Simulation summary

## cubic SrLaAuGa in F-43m
PET-OMat-S (machine-learned potential) results
unit-cell volume: 446.3 Å³
number of formula units Z: 4
volume per atom: 27.90 Å³

## orthorhombic AlB3As4 in Imm2
GFN1-xTB (tight binding) results
remark: doubtful: it relaxed to a cell whose proportions differ from the given one's by over 8%
unit-cell volume: 266.8 Å³
number of formula units Z: 2
volume per atom: 16.67 Å³